Simulation summary

With r²SCAN+rVV10 with HSE06 band edges, we obtain for V2O5 [Cmcm] (remark: only lower bounds) an n-type Fermi-level limit below the conduction band edge of 0.17 eV.